First-principles data

| Crystal | Symmetry | Theory | Result |
|---|---|---|---|
| Rb2VBr2Cl4 | I4/mmm | r2SCAN+U+rVV10 | magnetisation μ0M 0.047 T |
| TaRhGe | P-6m2 | r2SCAN | real part of the dielectric constant at a wavelength of 633 nm 8.8; imaginary part of the relative permittivity at 633 nm 28 |
| AgBiSnS3 | P21/m | r2SCAN+rVV10 shifted to the HSE06 gap | refractive index extrapolated to infinite wavelength 3.44; high-frequency dielectric constant 11.8; index of refraction n for 589 nm light 4.44; Δn (long-wavelength limit) 0.386; Δn(589 nm) 0.649; direct absorption onset at α = 1 μm⁻¹ 1.64 eV |
| orthorhombic Ir₂Mn | Cmmm | MACE-MPA-0 (machine-learned potential) | softest optical mode frequency at q = 0 (negative if unstable) 96.70 cm^-1 |